Calculated properties

Compound, Space group, Method, Calculated E_g [eV]
HfRuNiZn, Pmmm, PBEsol+DMFT, 0.00